First-principles data

r²SCAN predicts that SrAg2VS4 (I222) has a logarithmic derivative of the magnetic moment with respect to volume of -0.54 and a bulk modulus (K) of 49.1 GPa.
r²SCAN predicts that WMoMn4 (F-43m, cubic) has a logarithmic derivative of the magnetic moment with respect to volume of 1.97 and a bulk modulus (K) of 131 GPa.
r²SCAN gives Ag2OF2 (C2/m) a logarithmic derivative of the magnetic moment with respect to volume of 0.18 and a bulk modulus (K) of 21.4 GPa.
r²SCAN gives LaMnN2 (P1, triclinic) a logarithmic derivative of the magnetic moment with respect to volume of 0.74 and a bulk modulus (K) of 125 GPa.
r²SCAN+U predicts that NbVO4 (P2/c, monoclinic) has a logarithmic derivative of the magnetic moment with respect to volume of 0.33 and a bulk modulus (K) of 210 GPa.
r²SCAN gives Sr6PdAu (R-3) a logarithmic derivative of the magnetic moment with respect to volume of -0.60 and a bulk modulus (K) of 18.0 GPa.
r²SCAN gives VNi6Si (P4/mmm, tetragonal) a logarithmic derivative of the magnetic moment with respect to volume of 4.66 and a bulk modulus (K) of 237 GPa.
r²SCAN+U gives 4H-BaCrO3 a logarithmic derivative of the magnetic moment with respect to volume of 0.82 and a bulk modulus (K) of 134 GPa.
r²SCAN gives Y2MoRu3 (R-3m) a logarithmic derivative of the magnetic moment with respect to volume of 3.99 and a bulk modulus (K) of 164 GPa.
r²SCAN+rVV10 gives Ag2Cl13 (P-1, triclinic) a logarithmic derivative of the magnetic moment with respect to volume of 0.03 and a bulk modulus (K) of 11.8 GPa.
r²SCAN predicts that La15MgIn4 (P4/mmm) has a logarithmic derivative of the magnetic moment with respect to volume of 24.3 and a bulk modulus (K) of 33.5 GPa.
r²SCAN gives Sc2Zn3Ga (Pmm2) a logarithmic derivative of the magnetic moment with respect to volume of -0.68 and a bulk modulus (K) of 86.4 GPa.